Simulation summary

Ge2TeSe (Pm), Ge 3d core level, reference: germanium, in space group 227 by DFT-r2SCAN → binding energy from the Fermi level 30.19 eV, binding energy shift 0.83 eV, initial state part of the shift 0.77 eV, screening part of the shift 0.05 eV
Zr2AsPS2 (Imm2), Zr 3d5/2 core level by DFT-HSE06 → binding energy from the Fermi level 178.82 eV
titanium monosulfide (TiS) (P$\bar{6}$m2, hexagonal), S 2p level, reference: 2H-TaS2, in space group 194 by DFT-r2SCAN → binding energy from the Fermi level 162.65 eV, binding energy shift 1.84 eV, initial state part of the shift 1.58 eV, screening part of the shift 0.25 eV
Ni$_{2}$In$_{3}$ (P$\bar{3}$m1, trigonal), Ni 2p3/2 level by DFT-HSE06 → binding energy from the Fermi level 850.12 eV